Calculated properties

DFT (PBEsol) predicts that monoclinic In4AlGaAs2Sb4 (Cm) has a unit cell volume of 728.7 Å³ and a number of formula units Z of 2. r2SCAN+U predicts that In2V2O7 (Fd-3m) has a unit cell volume of 953.9 Å³ and a number of formula units Z of 8. r2SCAN meta-GGA gives tetragonal Ti8Mo2CoNi (I4/mmm) a conventional cell volume of 366.2 Å³, a number of formula units Z of 2 and a volume per atom of 15.26 Å³. r2SCAN meta-GGA predicts that tetragonal Ti2Rh2AsP (P-4m2) has a conventional cell volume of 97.07 Å³, a number of formula units Z of 1 and a volume per atom of 16.18 Å³. optB88-vdW gives rhombohedral ScSbSe2Te (R3m) a unit-cell volume (hexagonal axes) of 853.1 Å³ and a number of atoms in the cell of 30. DFT (PBEsol) predicts that W5Mo3 (R32) has a unit cell volume (hexagonal axes) of 379.3 Å³, a number of formula units Z of 3 and a volume per atom of 15.80 Å³. r2SCAN meta-GGA gives monoclinic Sr2Mg3In2 (C2/m) a unit cell volume of 416.2 Å³ and a number of atoms in the cell of 14. r2SCAN+rVV10 gives trigonal WAs2Se2 (P3m1) a unit cell volume of 113.9 Å³ and a number of atoms in the cell of 5. DFT (PBEsol) gives cubic ScNi4Ag (F-43m) (remark: doubtful) a volume of the conventional unit cell (24 atoms) of 304.7 Å³. PBE+D3(BJ) predicts that trigonal ordered GeS1.25Se0.75 (P3m1) has a volume of the conventional unit cell (12 atoms) of 244.1 Å³ and a volume per atom of 20.34 Å³. SevenNet-l3i5 (machine-learned potential) predicts that monoclinic ZrSi2N4 (Cc) has a volume of the unit cell (28 atoms) of 310.1 Å³. HSE06 hybrid DFT gives cubic MgPo (F-43m) a unit cell volume of 294.5 Å³, a number of formula units Z of 4 and a volume per atom of 36.81 Å³. HSE06 hybrid DFT predicts that trigonal Sn6STe5 (P-3m1) has a unit cell volume of 368.6 Å³, a number of formula units Z of 1 and a volume per atom of 30.72 Å³. r2SCAN+D3(BJ)-ATM predicts that monoclinic In4NSbAs2 (Pm) has a volume of the unit cell of 206.2 Å³ and a number of atoms in the cell of 8. r2SCAN meta-GGA predicts that tetragonal SrLaRh2N2 (P-4m2) has a volume of the conventional unit cell of 109.4 Å³ and a number of formula units Z of 1. HSE06 hybrid DFT predicts that tetragonal Cu5Hg2Al (I4/mmm) has a cell volume V of 232.0 Å³ and a number of atoms in the cell of 16. r2SCAN meta-GGA gives CdZn2OTe2 (Imm2) a cell volume of 280.6 Å³, a number of formula units Z of 2 and a volume per atom of 23.38 Å³. r2SCAN+rVV10 gives In2Cr3Cl8 (P-3m1) a unit cell volume (26 atoms) of 676.8 Å³ and a volume per atom of 26.03 Å³. DFT (PBEsol) gives hexagonal ordered W0.125Mo0.875N (P-6m2) a conventional cell volume of 157.4 Å³ and a number of atoms in the cell of 16. DFT (PBEsol) predicts that rhombohedral ordered In0.5Ga0.5N (R3m) has a unit cell volume (hexagonal axes) of 160.3 Å³ and a number of atoms in the cell of 12. OFR2 gives orthorhombic MgZn3S2Se2 (Amm2) a unit cell volume (16 atoms) of 344.0 Å³ and a volume per atom of 21.50 Å³. r2SCAN+rVV10 gives tetragonal LaIrGe (P4/nmm) a unit cell volume (6 atoms) of 130.5 Å³. r2SCAN+U gives triclinic Sr16Co7PtMo8O48 (P-1) a cell volume V (80 atoms) of 1001 Å³. r2SCAN meta-GGA predicts that α-MoB2 has a cell volume V of 26.19 Å³ and a number of atoms in the cell of 3.